Simulation summary

Within DFT (r2SCAN), the lithium promethium scandium sulfide Li₃PmSc₂S₆ in C2/m, monoclinic is found to have a volume of the unit cell (24 atoms) of 462.5 Å³.
WPt₃Cu₂ intermetallic in P4/mmm, tetragonal was studied in DFT (PBEsol), where its unit cell volume (6 atoms) equals 83.01 Å³ and its volume per atom equals 13.83 Å³.